Computed values

We ran RS-DDH on lanthanum zirconium oxide pyrochlore (+2.4% biaxial strain in the (111) plane, other dimensions held) and found that its calculated Eg (direct) is 6.169 eV. We ran r²SCAN on Ca2Ni3GaAs4 (space group P-4m2) and found that its mean Ca Bader volume is 13.3 Å3, its mean Ni Bader volume is 14.3 Å3, its mean Ga Bader volume is 15.6 Å3 and its mean As Bader volume is 21.4 Å3. We ran HSE on Al5SbSi2Te4 (space group No. 12) and found that its calculated minimum direct energy gap is 1.38 eV and its calculated band-gap energy (incl. SOC) is 1.30 eV. We ran r²SCAN on calcium silicon nitride (space group No. 19) and found that its E_form is -1.45 eV per atom. When Zn2SCl2 (space group P-3m1) is calculated with HSE06+D3, the calculated Eg (direct) is 3.305 eV. When the Fe–Sr antisite pair in FeSr2O4 (space group No. 139) (charge: 0) is calculated with r2SCAN+U, the formation energy of a close antisite pair is 5.80 eV. When F substituting for O (FO) in YLa3O6 (space group No. 187) (1 in 18) is calculated with HSE, the calculated widest band gap in the vicinity of the Fermi level is 2.768 eV and the calculated HOMO-LUMO energy gap ΔEHL is 0.000 eV. When amorphous AsSe (atomic ratio As:Se = 44:56) is calculated with a learned potential, the mass density (ρ) is 4.251 g/cm3, the total atom concentration is 33.167 atoms/nm³ and the mean coordination number ⟨r⟩ is 2.448. We ran HSE on C substituting for O (CO) in Ti2Ba3O7 (space group No. 42) (site 16e at 0.24 0.09 0.27) and found that its double acceptor level (-2/-1) above Ev is 2.76 eV and its double acceptor level (-2/-1) below Ec is 1.11 eV. When Al substituting for Cr (AlCr) in L12 Pt3Cr (space group No. 221) (1 in 8) is calculated with r²SCAN, the unit-cell edge length a is 3.896 Å, the mean dopant-site bond length (CN = 12) is 2.744 Å and the atomic volume change ΔΩ/Ω0 is 0.129 %. When Ge on La's site next to a vacancy of La in hexagonal La2O3 (space group P-3m1) is calculated with HSE (remark: the host may rearrange around Ge_La–v_La(+1); Ge_La–v_La can rearrange into a lower defect; shallow levels aren't counted), the highest stable q is 1 e. We ran r2SCAN+rVV10 on C13H17NOS (space group No. 2) and found that its E_form is -0.11 eV per atom. We ran r2SCAN+U on sodium tetrachlorocobaltate(II) (space group No. 62) and found that its rms displacement of Cl along the a axis at 298 K is 0.172 Å, its root mean square displacement (RMSD) of Cl along the crystallographic b axis at 298 K is 0.171 Å and its rms vibrational amplitude of chlorine in the c direction at 298 K is 0.153 Å. When Ir6NiMn (space group No. 123) is calculated with r²SCAN, the mean Mn Bader volume is 8.9 Å3, the mean Ni Bader volume is 9.4 Å3 and the mean Ir Bader volume is 15.2 Å3. We ran r2SCAN+rVV10 shifted to the HSE06 gap on PtSeS (space group C2/m) and found that its calculated excess of the optical onset over the energy gap is 0.43 eV, its direct absorption edge (α = 10 μm⁻¹) is 1.89 eV, its 589 nm absorption coefficient due to k-conserving transitions is 24 per μm and its ideal solar conversion efficiency of a 0.5 micron thick PV cell without phonon-assisted absorption is 19.9 %. When Cu2YCa (space group No. 38) is calculated with r²SCAN, the C44 is 22.3 GPa, the C55 is 28.4 GPa and the C66 is 24.0 GPa. We ran r2SCAN+D4 with the gap of HSE06, with independent particles on Ge2Sb2Se5 (space group No. 164) and found that its extinction coefficient κ of the film at a wavelength of 193 nm is 1.55 and its film refractive index at 193 nm is 0.81. When Ga2MgSiN4 (space group No. 121) is calculated with DD-r2SCANH with spin-orbit coupling, the calculated bandgap is 4.92 eV. When CoNi6Pd (space group P4/mmm) is calculated with r²SCAN, the cobalt electric field gradient (Vzz) is 3.45 ×10²¹ V/m², the asymmetry parameter of the electric field gradient at Co is 0.00, the magnitude of CQ(Co) is 35.0 MHz, the highest Co NQR frequency is 7.51 MHz, the palladium electric field gradient (Vzz) is -0.67 ×10²¹ V/m² and the asymmetry parameter of the electric field gradient at Pd is 0.00. We ran r2SCAN+rVV10 on C10H10N2NaO4ReS2 (space group P-1) and found that its mean Na Bader volume is 8.7 Å3, its mean Re Bader volume is 13.9 Å3, its mean C Bader volume is 9.1 Å3, its mean O Bader volume is 17.7 Å3, its mean N Bader volume is 12.2 Å3 and its mean H Bader volume is 5.3 Å3. We ran r²SCAN on WVNbTa (space group No. 216) and found that its density of electronic states at εF is 0.84 per eV per atom. We ran r²SCAN on DyAg2In (space group Fm-3m) and found that its imaginary dielectric function ε2 (interband only) at 0.5 eV is 16, its imaginary dielectric function ε2 (interband only) at 0.75 eV is 14, its imaginary dielectric function ε2 (interband only) at 1 eV is 24, its imaginary dielectric function ε2 (interband only) at 1.25 eV is 23, its imaginary dielectric function ε2 (interband only) at 1.5 eV is 19 and its imaginary dielectric function ε2 (interband only) at 2 eV is 22. We ran r²SCAN on Tb2Cr2C3 (space group C2/m) and found that its density of electronic states at εF is 0.43 per eV per atom. We ran r²SCAN on Pd6Mg2B (space group No. 225) and found that its density of electronic states at εF is 0.25 per eV per atom. When Nb substituting for Al (NbAl) in corundum (aluminum(III) oxide) is calculated with HSE, the double donor level (+1/+2) above Ev is 3.33 eV, the double donor level (+1/+2) below Ec is 4.76 eV, the donor level (0/+1) above Ev is 4.55 eV, the donor level (0/+1) below Ec is 3.54 eV, the acceptor level (-1/0) above Ev is 6.63 eV and the acceptor level (-1/0) below Ec is 1.46 eV. When hexagonal yttrium sesquioxide (space group No. 164) (at 300 K) is calculated with r²SCAN, the median free path of the heat carriers is 12 nm, the median group speed of heat-conducting phonon modes is 3.9 km/s and the thermal-conductivity-weighted median phonon lifetime is 3.2 ps. When a free-standing 2D crystal of GeSbTe3 (space group No. 160) (3 layers) is calculated with r2SCAN+rVV10, the cleaving energy is 0.40 J/m^2. When Ga2Mo3TaC2 (space group No. 156) is calculated with r²SCAN, the lightness (L*) is 74, the redness (a*) is 7, the CIELAB b* (+ yellow, − blue) is -1 and the C* value in CIELAB color space is 7. When conduction-band electrons in CaCl2·2H2O (space group No. 60) is calculated with r2SCAN + SOC, the Seebeck coefficient at 600 K and a carrier concentration of 1e+18 cm⁻³ is -487 μV/K, the Seebeck coefficient at 600 K and a carrier concentration of 1e+19 cm⁻³ is -291 μV/K and the Seebeck coefficient at 600 K and a carrier concentration of 1e+20 cm⁻³ is -120 μV/K. We ran r²SCAN on WPb2O5 (space group No. 12) and found that its C46 is 2.0 GPa. When the (001) surface plane of Mo2VN5 (space group No. 63) is calculated with r2SCAN+rVV10, the vacuum work function is 4.90 eV. When LaSc2Ag2 (space group P4/mbm) is calculated with r²SCAN, the largest sphere-integrated spin magnetic moment is 0.15 Bohr magnetons.